DFT results

Mg₃SbAs in Pnma, orthorhombic by r2SCAN+rVV10 -> volume of the conventional unit cell 488.6 Å³, number of atoms in the cell 20
Y₄SiSe₃ in I4/mmm, tetragonal by MACE-MPA-0 (machine-learned potential) -> unit cell volume (Z = 2) 389.1 Å³, volume per atom 24.32 Å³
PrNiO2 in P4/mmm by optPBE-vdW -> cell volume 50.65 Å³, number of formula units Z 1, volume per atom 12.66 Å³
SnW2MoS8 in P3m1 by GFN1-xTB (tight binding) (remark: doubtful: it relaxed to a cell whose proportions differ from the given one's by over 8%) -> conventional cell volume (12 atoms) 204.8 Å³, volume per atom 17.07 Å³